With r²SCAN, we obtain for MoPd6Ag (P4/mmm) (remark: metallic, and in good metals electrons carry most of the heat) a bulk modulus divided by modulus of rigidity of 2.67, a longitudinal elastic wave velocity (vl) of 4.90 km/s, a vt of 2.45 km/s, a Debye sound velocity vD of 2.75 km/s, a Debye temperature of 331 K and a lower limit of lattice thermal conductivity of 0.89 W m-1 K-1. With r²SCAN, we obtain for ScZr (Pnma) (remark: metallic, and in good metals electrons carry most of the heat) a bulk modulus divided by modulus of rigidity of 1.77, a longitudinal elastic wave velocity (vl) of 5.29 km/s, a vt of 3.00 km/s, a Debye sound velocity vD of 3.34 km/s, a Debye temperature of 345 K and a lower limit of lattice thermal conductivity of 0.76 W m-1 K-1.